r2SCAN meta-GGA run on Ga5Si in R-3m finished: formation energy = 0.03 eV/atom
r2SCAN meta-GGA run on Ba3Ta4O12 in P4/mmm finished: formation energy = -3.21 eV/atom
r2SCAN meta-GGA run on Cs2Ce4Cu4S9 in C2/m finished: formation energy = -1.63 eV/atom
vdW-DF-cx run on MgLu2O4 in Imma (remark: doubtful: it includes the strain energy of another functional's geometry) finished: formation energy = -3.38 eV/atom
HSE06 hybrid DFT run on Hg2SnGeAsP3 in P1 finished: formation energy = -0.02 eV/atom
DFT (PBEsol) run on VCuZn2 in P4/mmm (remark: not the ground state) finished: formation energy = 0.06 eV/atom
r2SCAN+D3(BJ) run on MgIn5O8 in F-43m (remark: doubtful: it includes the strain energy of another functional's geometry) finished: formation energy = -1.96 eV/atom
r2SCAN meta-GGA run on Ca2Pd6Sb in C2/m finished: formation energy = -0.64 eV/atom
r2SCAN meta-GGA run on Hf2Ni2Si3 in Cmcm finished: formation energy = -0.76 eV/atom
r2SCAN meta-GGA run on CuGa3O5 in Pnma finished: formation energy = -1.79 eV/atom
r2SCAN meta-GGA run on TaCo in R-3m finished: formation energy = -0.14 eV/atom
r2SCAN+rVV10 run on ErSeI in Pmmn finished: formation energy = -1.94 eV/atom
DFT (PBEsol) run on Y2Mn3NiSi4 in P-4m2 finished: formation energy = -0.73 eV/atom
r2SCAN meta-GGA run on ZrV0.5Zn1.5 in Fd-3m, randomly mixed alloy finished: formation energy = -0.24 eV/atom
r2SCAN+U run on CoReO4 in Cmmm finished: formation energy = -1.64 eV/atom
r2SCAN+rVV10 run on Bi2Mg10Te7 in Imm2 finished: formation energy = -0.80 eV/atom
r2SCAN meta-GGA run on Sr2MgRhO6 in I4/m finished: formation energy = -2.20 eV/atom
MS1 run on CrTa4NbC6 in P2/m (remark: doubtful: it includes the strain energy of another functional's geometry) finished: formation energy = -0.40 eV/atom
r2SCAN+rVV10 run on CsKThBr6 in P-31c finished: formation energy = -1.99 eV/atom
r2SCAN meta-GGA run on Sc3Pd5Ag in P63/mcm finished: formation energy = -0.79 eV/atom
rev-vdW-DF2 run on Y4Ge2Br3Cl in Cm finished: formation energy = -1.71 eV/atom
r2SCAN+rVV10 run on Ni(BrO4)2·6H2O in P-3 finished: formation energy = -0.65 eV/atom
PET-OMAD-S (machine-learned potential) run on Ga7P3AsSb3 in Imm2 finished: formation energy = 0.01 eV/atom
r2SCAN meta-GGA run on AgF in P21/m finished: formation energy = -1.15 eV/atom [expt.: AgF (fluorargyrite): formation enthalpy -48.9 kcal/mol (298 K)]